| crystal | symmetry | system | theory | remark | result |
|---|---|---|---|---|---|
| Zn<sub>2</sub>GeSiN<sub>4</sub> | #82 | Si vacancy, in equilibrium with the phases into which the crystal would decompose | r2SCAN with HSE06 band edges | further charges may be stable | formation energy ΔE<sub>f</sub> with the Fermi level at the center of the bandgap 6.96 eV |
| Sr<sub>2</sub>ZnPdO<sub>5</sub> | #36 | antisite Zn on the Pd sublattice | r2SCAN with HSE06 band edges | further charges may be stable | number of unpaired electrons in the 0 charge state 0.00; number of unpaired electrons in the -1 charge state 1; number of unpaired electrons in the -2 charge state 0.00 |
| Ba<sub>3</sub>CaSn<sub>2</sub>O<sub>9</sub> | #164 | - | r²SCAN | - | Fermi-level DOS including spin-orbit effects 0.44 per eV per atom |
| Hf<sub>4</sub>GaC<sub>2</sub>Sb | #187 | - | r²SCAN | - | position of the reflectivity dip 400 nm; reflectance at the dip minimum 38 % |
| scheelite-type scandium orthovanadate | #88 | interstitial Sc | r2SCAN with HSE06 band edges | - | (3+/2+) defect level above the top of the valence band 2.00 eV; (3+/2+) defect level below the bottom of the conduction band 1.98 eV; (2+/+) defect level above the top of the valence band 2.78 eV; (2+/+) defect level below the bottom of the conduction band 1.20 eV; (+/0) defect level above the top of the valence band 2.83 eV; (+/0) defect level below the bottom of the conduction band 1.15 eV |
| Bi<sub>3</sub>ScO<sub>6</sub> | #148 | - | r²SCAN | - | E<sub>hull</sub> 59 meV/atom; E<sub>coh</sub> 4.66 eV/atom; density ρ 7.95 g/cm^3; ΔE<sub>f</sub> with SOC -1.734 eV/atom |
| MgGa<sub>5</sub>O<sub>8</sub> | #216 | - | r²SCAN | - | formation energy -2.08 eV/atom |
| Li<sub>2</sub>GeWO<sub>6</sub> | #146 | - | r2SCAN shifted to the HSE06 gap | - | n(0) 2.03; ε<sub>∞</sub> 4.14; n at 589 nm 2.09; long-wavelength refractive-index anisotropy 0.179; Δn(589 nm) 0.201; Abbe number V<sub>d</sub> 26 |